Q: What does DFT-r2SCAN give for monoclinic BaAgCrSe3 [No. 11] (remark: may be too low, without LO-TO splitting)?
A: The highest phonon frequency is 257 cm-1.

Q: What does DFT-r2SCAN give for monoclinic K2S2O5 [No. 11]?
A: The highest phonon frequency is 1212 cm-1, the highest longitudinal phonon frequency at gamma is 1212 cm-1, the mean phonon frequency is 384 cm-1, the Debye temperature of the mean phonon frequency is 737 K, the widest phonon gap is 322 cm-1 and the zero point energy is 71.5 meV/atom.

Q: What does DFT-r2SCAN give for trigonal SrMg2N2 [No. 164]?
A: The highest phonon frequency is 604 cm-1, the highest longitudinal phonon frequency at gamma is 604 cm-1, the mean phonon frequency is 322 cm-1, the Debye temperature of the mean phonon frequency is 617 K, the widest phonon gap is 0 cm-1 and the zero point energy is 59.8 meV/atom.

Task: estimate the r2SCAN+rVV10 result for monoclinic C3H5AgOS2 [No. 14].
Answer: highest phonon frequency 3148 cm-1, mean phonon frequency 983 cm-1, Debye temperature of the mean phonon frequency 1885 K, widest phonon gap 1513 cm-1, zero point energy 182.8 meV/atom and isochoric specific heat at 298 K 0.626 J/(g K)

Q: What does DFT-r2SCAN give for rhombohedral BaSr2(PO4)2 [No. 166]?
A: The highest phonon frequency is 1109 cm-1, the highest longitudinal phonon frequency at gamma is 1109 cm-1, the mean phonon frequency is 422 cm-1, the Debye temperature of the mean phonon frequency is 809 K, the widest phonon gap is 314 cm-1 and the zero point energy is 78.4 meV/atom.

Q: What does r2SCAN+rVV10 give for monoclinic Tl2C2O4 (thallium(I) oxalate) [No. 14]?
A: The highest phonon frequency is 1645 cm-1, the highest longitudinal phonon frequency at gamma is 1645 cm-1, the mean phonon frequency is 484 cm-1, the Debye temperature of the mean phonon frequency is 928 K, the widest phonon gap is 440 cm-1 and the zero point energy is 89.9 meV/atom.

Q: What does DFT-r2SCAN give for RbLu(SO4)2 [P2/c]?
A: The highest phonon frequency is 1300 cm-1, the highest longitudinal phonon frequency at gamma is 1300 cm-1, the mean phonon frequency is 473 cm-1, the Debye temperature of the mean phonon frequency is 908 K, the widest phonon gap is 285 cm-1 and the zero point energy is 88.1 meV/atom.

Task: estimate the DFT-r2SCAN result for HfZrO4 [P21/c].
Answer: highest phonon frequency 790 cm-1, mean phonon frequency 350 cm-1, Debye temperature of the mean phonon frequency 672 K, widest phonon gap 53 cm-1, zero point energy 65.2 meV/atom and isochoric specific heat at 298 K 0.346 J/(g K)

Task: estimate the r2SCAN+rVV10 result for orthorhombic SnSbF5 [No. 57].
Answer: highest phonon frequency 564 cm-1, highest longitudinal phonon frequency at gamma 564 cm-1, mean phonon frequency 213 cm-1, Debye temperature of the mean phonon frequency 409 K, widest phonon gap 12 cm-1 and zero point energy 39.7 meV/atom

Q: What does r2SCAN+rVV10 give for tetragonal Ag2MgSnSe4 [No. 121]?
A: The highest phonon frequency is 296 cm-1, the highest longitudinal phonon frequency at gamma is 296 cm-1, the mean phonon frequency is 137 cm-1, the Debye temperature of the mean phonon frequency is 262 K, the widest phonon gap is 32 cm-1 and the zero point energy is 25.4 meV/atom.

Q: What does r2SCAN+U give for triclinic MnCrO3 [No. 2]?
A: The highest phonon frequency is 704 cm-1, the highest longitudinal phonon frequency at gamma is 694 cm-1, the mean phonon frequency is 396 cm-1, the Debye temperature of the mean phonon frequency is 759 K, the widest phonon gap is 10 cm-1 and the zero point energy is 73.6 meV/atom.

Task: estimate the DFT-r2SCAN result for monoclinic TbMoO4Cl [No. 12].
Answer: highest phonon frequency 1002 cm-1, highest longitudinal phonon frequency at gamma 1001 cm-1, mean phonon frequency 332 cm-1, Debye temperature of the mean phonon frequency 636 K, widest phonon gap 341 cm-1 and zero point energy 61.7 meV/atom

Q: What does r2SCAN+U give for kieserite-type CoSeO4·H2O?
A: The highest phonon frequency is 3405 cm-1, the highest longitudinal phonon frequency at gamma is 3404 cm-1, the mean phonon frequency is 688 cm-1, the Debye temperature of the mean phonon frequency is 1319 K, the widest phonon gap is 1686 cm-1 and the zero point energy is 127.9 meV/atom.

Task: estimate the DFT-r2SCAN result for orthorhombic RhPTe [No. 61].
Answer: highest phonon frequency 405 cm-1, highest longitudinal phonon frequency at gamma 405 cm-1, mean phonon frequency 223 cm-1, Debye temperature of the mean phonon frequency 427 K, widest phonon gap 89 cm-1 and zero point energy 41.4 meV/atom

Q: What does r2SCAN+U give for tetragonal BiMnO4 [No. 141] (remark: has imaginary modes; may be too low, without LO-TO splitting)?
A: The highest phonon frequency is 861 cm-1.

Q: What does DFT-r2SCAN give for orthorhombic Li2Si2O5 (lithium disilicate) [No. 60]?
A: The highest phonon frequency is 1272 cm-1, the mean phonon frequency is 513 cm-1, the Debye temperature of the mean phonon frequency is 984 K, the widest phonon gap is 123 cm-1, the zero point energy is 95.4 meV/atom and the isochoric specific heat at 298 K is 0.943 J/(g K).

Q: What does DFT-r2SCAN give for tetragonal PrZn2Al2 [No. 139]?
A: The highest phonon frequency is 291 cm-1, the mean phonon frequency is 178 cm-1, the Debye temperature of the mean phonon frequency is 342 K, the widest phonon gap is 6 cm-1, the zero point energy is 33.2 meV/atom and the isochoric specific heat at 298 K is 0.357 J/(g K).

Task: estimate the r2SCAN+rVV10 result for RbYTe2 [P63/mmc].
Answer: highest phonon frequency 195 cm-1, mean phonon frequency 98 cm-1, Debye temperature of the mean phonon frequency 189 K, widest phonon gap 0 cm-1, zero point energy 18.3 meV/atom and isochoric specific heat at 298 K 0.227 J/(g K)

Task: estimate the DFT-r2SCAN result for BiHfSnO6 [P42nm] (remark: has imaginary modes; may be too low, without LO-TO splitting).
Answer: highest phonon frequency 732 cm-1

Task: estimate the DFT-r2SCAN result for orthorhombic Cu4ZnFeGe2S8 [No. 38].
Answer: highest phonon frequency 386 cm-1, highest longitudinal phonon frequency at gamma 380 cm-1, mean phonon frequency 213 cm-1, Debye temperature of the mean phonon frequency 409 K, widest phonon gap 65 cm-1 and zero point energy 39.7 meV/atom

Q: What does r2SCAN+U give for monoclinic Sr4CrMoO8 [No. 12]?
A: The highest phonon frequency is 839 cm-1, the mean phonon frequency is 306 cm-1, the Debye temperature of the mean phonon frequency is 587 K, the widest phonon gap is 12 cm-1, the zero point energy is 56.9 meV/atom and the isochoric specific heat at 298 K is 0.454 J/(g K).

Task: estimate the DFT-r2SCAN result for monoclinic Er2OS2 [No. 14].
Answer: highest phonon frequency 539 cm-1, mean phonon frequency 231 cm-1, Debye temperature of the mean phonon frequency 442 K, widest phonon gap 70 cm-1, zero point energy 42.9 meV/atom and isochoric specific heat at 298 K 0.266 J/(g K)

Task: estimate the DFT-r2SCAN result for NbCuGa2 [P4/mmm].
Answer: highest phonon frequency 298 cm-1, mean phonon frequency 166 cm-1, Debye temperature of the mean phonon frequency 318 K, widest phonon gap 0 cm-1, zero point energy 30.8 meV/atom and isochoric specific heat at 298 K 0.318 J/(g K)

Q: What does DFT-r2SCAN give for monoclinic Ag2AsS2 [No. 12]?
A: The highest phonon frequency is 388 cm-1, the mean phonon frequency is 154 cm-1, the Debye temperature of the mean phonon frequency is 295 K, the widest phonon gap is 73 cm-1, the zero point energy is 28.6 meV/atom and the isochoric specific heat at 298 K is 0.330 J/(g K).